PBEsol run on Ca2O3V (space group P-3m1, #164) (remark: not the ground state) finished: maximum local spin moment = 2.181 μB
HSE06 run on MnTe2 (space group Cmce, #64) finished: maximum local spin moment = 3.863 μB [measured: MnTe2 (cubic, Pa-3): ordered moment = 5 μB (for Mn, 4.2 K)]
HSE06 run on H2Mn2O3 (space group P-3m1, #164) (remark: not the ground state) finished: maximum local spin moment = 4.594 μB
HSE06 run on B2Ba2MnO6 (space group C2/m, #12) (remark: not the ground state) finished: maximum local spin moment = 4.461 μB